First-principles data

- SnInCu [F-43m, no. 216]: LDA density of states within about 0.2 eV of the Fermi level 0.366 states/eV per atom, mean Fermi velocity 11.91 10⁵ m/s
- fcc Ru, (111)-plane biaxial strain: +1%, cell clamped out of plane: LDA density of states within about 0.2 eV of the Fermi level 1.057 states/eV per atom, mean Fermi velocity 6.931 10⁵ m/s, energy relative to the unstrained cell 6.792 meV/atom, mean in-plane stress, positive in tension 8.394 GPa
- Sc2RuPd [P4/mmm]: LDA (VWN) density of states within about 0.2 eV of the Fermi level 0.321 states/eV per atom, mean Fermi velocity 4.837 10⁵ m/s
- AuPtNb [Cmcm, no. 63], (010) facet, 14.9 Å thick layer: optB88-vdW density of states within about 0.2 eV of the Fermi level 0.695 states/eV per atom
- Ti4C2SbAs [P-6m2]: MS-PBEl density of states within about 0.2 eV of the Fermi level 0.522 states/eV per atom
- PbPt7 [Fm-3m, no. 225]: r2SCAN (remark: doubtful: the average over energy may be far from the value at the Fermi level itself, and can even change the other way) density of states within about 0.2 eV of the Fermi level 1.112 states/eV per atom
- Nb4Mn [I4/m], +3% biaxial strain in the (001) plane: MS-PBEl density of states within about 0.2 eV of the Fermi level 0.873 states/eV per atom
- SnIrS4 [P2/m, no. 10], 2D sheet, thickness 1 layer: LDA density of states within about 0.2 eV of the Fermi level 0.899 states/eV per atom
- TaZrN2 [Pmma, no. 51]: HSEsol+SOC density of states within about 0.2 eV of the Fermi level 0.282 states/eV per atom
- Mn4C3O [R-3m, no. 166]: vdW-DF-C09 density of states within about 0.2 eV of the Fermi level 0.717 states/eV per atom, spin polarisation near the Fermi level -18.50 %, largest spin moment on one atom 2.707 μB
- CdGe2As2 [R-3m, no. 166]: rev-vdW-DF2 density of states within about 0.2 eV of the Fermi level 0.267 states/eV per atom
- Cu4In2Sn [R-3m], at 12 GPa: rSCAN density of states within about 0.2 eV of the Fermi level 0.314 states/eV per atom
- V5Ge [Cmmm, no. 65], (100)-plane biaxial strain: +1.5%: r2SCAN density of states within about 0.2 eV of the Fermi level 0.866 states/eV per atom, energy relative to the unstrained cell 4.604 meV/atom, mean in-plane stress, positive in tension 3.380 GPa
- Sn4Cu [P4/nbm, no. 125], (100) facet, 12.6 Å thick layer: MS0 (remark: doubtful: the cells may differ in a second way, such as a distortion that only some of them made, so their differences needn't come from the stated change) density of states within about 0.2 eV of the Fermi level 0.413 states/eV per atom
- AgSbSe3 [C2/m, no. 12], (100) facet, 13.6 Å thick layer: r2SCAN density of states within about 0.2 eV of the Fermi level 0.537 states/eV per atom
- Au2Ba [P6/mmm, no. 191]: r2SCAN (remark: doubtful) density of states within about 0.2 eV of the Fermi level 0.344 states/eV per atom, mean Fermi velocity 6.108 10⁵ m/s
- Pt4GeS4Se [R3m, no. 160]: r2SCAN density of states within about 0.2 eV of the Fermi level 0.481 states/eV per atom
- NbZrInAl [P4mm]: r2SCAN density of states within about 0.2 eV of the Fermi level 0.472 states/eV per atom
- VCdAg2Te4 [I-42m, no. 121]: HSE06 density of states within about 0.2 eV of the Fermi level 0.288 states/eV per atom, spin polarisation near the Fermi level 61.92 %, largest spin moment on one atom 2.009 μB
- Cu2Al [P-3m1]: r2SCAN density of states within about 0.2 eV of the Fermi level 0.212 states/eV per atom
- BiMoBaO6 [P312, no. 149]: PBEsol density of states within about 0.2 eV of the Fermi level 0.322 states/eV per atom, shear modulus (Hill average) 23.90 GPa, Young's modulus (Hill average) 64.71 GPa, elastic constant C11 156.2 GPa, elastic constant C12 110.2 GPa, elastic constant C13 39.88 GPa
- GaZnRhIr [F-43m, no. 216]: r2SCAN density of states within about 0.2 eV of the Fermi level 0.237 states/eV per atom, mean Fermi velocity 9.472 10⁵ m/s, Drude plasma energy (mean over directions) 6.497 eV, resistivity times mean free path, ρλ (mean over directions) 11.35 10⁻¹⁶ Ω m²
- AlTi5 [Cmmm, no. 65]: PBEsol (remark: doubtful: the average over energy may be far from the value at the Fermi level itself, and can even change the other way) density of states within about 0.2 eV of the Fermi level 1.260 states/eV per atom
- NiIr2Zr [P4/mmm, no. 123]: r²SCAN+rVV10 density of states within about 0.2 eV of the Fermi level 0.720 states/eV per atom, mean Fermi velocity 4.139 10⁵ m/s
- PdPtMgGe [Pmmm, no. 47]: HSE06 density of states within about 0.2 eV of the Fermi level 0.335 states/eV per atom, mean Fermi velocity 8.486 10⁵ m/s
- InTe [Fm-3m], -2.4% uniaxial strain along [111]: r²SCAN-L density of states within about 0.2 eV of the Fermi level 0.517 states/eV per atom, mean Fermi velocity 8.659 10⁵ m/s, energy relative to the unstrained cell 1.508 meV/atom, uniaxial stress, positive in tension -0.832 GPa
- Nb [Im-3m], -3% uniaxial strain along [001]: PBEsol density of states within about 0.2 eV of the Fermi level 1.515 states/eV per atom, mean Fermi velocity 5.530 10⁵ m/s, energy relative to the unstrained cell 7.922 meV/atom, uniaxial stress, positive in tension -4.510 GPa
- AuMgSb [F-43m, no. 216], (001)-plane biaxial strain: +2%, cell clamped out of plane: HSE06 density of states within about 0.2 eV of the Fermi level 0.111 states/eV per atom, energy relative to the unstrained cell 8.913 meV/atom, mean in-plane stress, positive in tension 3.044 GPa
- Al4CuRu [P4/mmm, no. 123], (001)-plane biaxial strain: +1.5%: r2SCAN density of states within about 0.2 eV of the Fermi level 0.424 states/eV per atom, mean in-plane stress, positive in tension 2.476 GPa
- Sn2InAu [P4/mmm, no. 123]: PBEsol (remark: doubtful) density of states within about 0.2 eV of the Fermi level 0.441 states/eV per atom, mean Fermi velocity 8.236 10⁵ m/s
- Hf4InC2Bi [P-6m2]: r²SCAN+rVV10 density of states within about 0.2 eV of the Fermi level 0.282 states/eV per atom
- Zr2Hf2CN3 [P3m1, no. 156], (0001)-plane biaxial strain: -1.5%: optB88-vdW density of states within about 0.2 eV of the Fermi level 0.265 states/eV per atom